Cu3SI (space group P21) was studied in r2SCAN+rVV10, where its total magnetic moment per formula unit equals 0.00 μ_B.